DFT results

crystal & space group & system & theory & remark & energy of formation [eV/atom] \\
\hline
AlLaS$_{2}$ & #11 & - & vdW-DF-C09 & doubtful: it includes the strain energy of another functional's geometry & -1.68 \\
Cs8P2S & Immm & - & r2SCAN+rVV10 & - & -0.59 \\
GaScO$_{3}$ & #167 & - & r²SCAN & - & -2.83 \\
Cu$_{3}$CoTi$_{8}$ & #123 & - & r²SCAN & - & -0.15 \\
Mg3Ge2 & P4/mbm & - & AM05 & doubtful: it includes the strain energy of another functional's geometry & -0.15 \\
Rb2SrCaAsP & Pm & 2 + 2 superlattice & PET-OMat-S (machine-learned potential) & - & -0.77 \\
C10H10CoI & Cmcm & - & r2SCAN+rVV10 & - & 0.00 \\
GdTlI$_{4}$ & #2 & - & r2SCAN+rVV10 & - & -1.28 \\
Pr$_{3}$AsO$_{6}$ & #7 & without spin polarization & r²SCAN & - & -3.06 \\
Ba$_{2}$HF$_{10}$P & #2 & - & r²SCAN & - & -3.29 \\
In$_{9}$Cu$_{11}$ & #10 & - & r²SCAN & - & -0.05 \\
Na$_{2}$SiSe$_{3}$ & #14 & - & GGA-PBEsol & - & -0.83 \\